Simulation summary

With DFT-r2SCAN, we obtain for CaNbO2N (Pmc21) a total spin moment of 0.00 μB per formula unit. With HSE06+D3, we obtain for B4 MgSe a total spin moment of 0.00 μB per formula unit. Calculations on MgBaS4 (P4/nbm, no. 125) with DFT-r2SCAN yield a total spin moment of 0.00 μB per formula unit. With DFT-r2SCAN, we obtain for MnPS (Pmn2_1, no. 31) a total spin moment of 0.00 μB per formula unit. With mTASK, we obtain for CrMn4Ti3 (Im-3m, no. 229) (remark: doubtful; another spin order may be lower) a total spin moment of 10.36 μB per formula unit. Calculations on Ag16CuHg8Sn7Se8S24 (Cm) with r²SCAN+rVV10 yield a total spin moment of 0.00 μB per formula unit. Calculations on W24AsN47 (P1, no. 1) with r²SCANh yield a total spin moment of 0.00 μB per formula unit. With r²SCAN+rVV10, we obtain for Br2O5 (P2_1/c, no. 14) a total spin moment of 0.00 μB per formula unit. Calculations on InMn31N32 (I4/mmm, no. 139) with DFT-r2SCAN yield a total spin moment of 4.50 μB per formula unit. With r²SCANh, we obtain for Al2AsP (I-42d, no. 122) a total spin moment of 0.00 μB per formula unit. Calculations on Ni4ThLa (Cmmm, no. 65) with DFT-r2SCAN yield a total spin moment of 0.00 μB per formula unit. With DFT-r2SCAN, we obtain for IrTiSi (Pnma, no. 62) a total spin moment of 0.00 μB per formula unit. Calculations on GaFe6 (R-3m, no. 166) with HISS yield a total spin moment of 16.88 μB per formula unit. Calculations on GdC2 (C2/c, no. 15) with rMS-RPBEl (remark: another spin order may be lower) yield a total spin moment of 6.97 μB per formula unit. With r²SCAN+rVV10, we obtain for Sc3Se3S (C2/c, no. 15) a total spin moment of 0.00 μB per formula unit. With DFT-r2SCAN, we obtain for Ru5Ti3B2 (P4/mbm, no. 127) a total spin moment of 0.00 μB per formula unit. With DFT-PBEsol, we obtain for CoMoTiHf (P4mm, no. 99) (remark: doubtful) a total spin moment of 0.30 μB per formula unit. With DFT-PBE, we obtain for LaFeCu4In (R-3m) a total spin moment of 0.00 μB per formula unit. With HSE03, we obtain for Sr2GeVO6 (P-3m1) (remark: another spin order may be lower) a total spin moment of 1.0 μB per formula unit. With r²SCANh, we obtain for defect chalcopyrite Ga2ZnS4 a total spin moment of 0.00 μB per formula unit. Calculations on GeVSe3 (P-1, no. 2) with r²SCAN+rVV10 yield a total spin moment of 0.00 μB per formula unit. Calculations on TlCs5Te2S (Amm2, no. 38) with optB86b-vdW yield a total spin moment of 0.00 μB per formula unit. With DFT-HSE06, we obtain for AlCuZr (Imma, no. 74) a total spin moment of 1.14 μB per formula unit. With DFT (LDA), we obtain for Al3Ni4Ge (Im-3m, no. 229) a total spin moment of 0.00 μB per formula unit. Calculations on Pd3Co (P6_3/mmc, no. 194) with DFT-PBEsol yield a total spin moment of 3.12 μB per formula unit. Calculations on CoAcSr2O5 (I4/mcm, no. 140) with r²SCAN+U yield a total spin moment of 0.00 μB per formula unit. Calculations on orthorhombic Ca2Si with DFT-r2SCAN yield a total spin moment of 0.00 μB per formula unit. Calculations on SnCuO3 (Pnma, no. 62) with DFT-r2SCAN (remark: another spin order may be lower) yield a total spin moment of 1.0 μB per formula unit. With DFT (LDA), we obtain for Pt2PdFe (P4/mmm, no. 123) (remark: other calculations of this phase find no net moment) a total spin moment of 4.17 μB per formula unit. With HSE06+D3, we obtain for ReW2TaS8 (Amm2, no. 38) a total spin moment of 0.00 μB per formula unit. With DFT-r2SCAN, we obtain for TaYC2 (R-3m, no. 166) a total spin moment of 0.00 μB per formula unit. Calculations on Al4Ni3Li (P4/mmm, no. 123) with DFT-r2SCAN yield a total spin moment of 0.00 μB per formula unit.